First-principles data

1. Cu2CdGeTe2S2 in C2, monoclinic, F_i: the study of a defect in HSE06 (with r2SCAN's lattice and size correction) acceptor transition level of the defect above the valence band maximum (HSE06) 0.06 eV, deepest defect level from the nearest band edge (HSE06) 0.06 eV